r²SCAN predicts that BaCaMg<sub>2</sub>Ag<sub>4</sub> in R-3m, No. 166 has a volume-specific absorption cross-section σ<sub>abs</sub>/V of a small sphere in H₂O (400–700 nm) of 44 μm²/μm³ and a volume-specific absorption cross-section σ<sub>abs</sub>/V of a small sphere in H₂O (700–1350 nm) of 4.5 μm²/μm³.